Calculated properties

BaHf₂CuAs₄ in Cmcm, orthorhombic was studied in r2SCAN, where its calculated bandgap energy equals 0.0 eV.

Within WC, TaPtAl in F4̄3m, cubic is found to have a m_e* of 0.13 m_e.